DFT results

When the random-alloy phase of (NiₓMg₁₋ₓ)₂V₂O₇ (x = 0.25) (P2₁/c, no. 14) is calculated with r2SCAN+U, the theoretical density is 3.64 g/cm³ and the excess volume relative to Vegard's law is -0.1 %.
We ran DFT (r2SCAN) on tetragonal GeS (P4₂/mnm, no. 136) and found that its average Ge Bader charge is 0.89 e and its average S Bader charge is -0.89 e.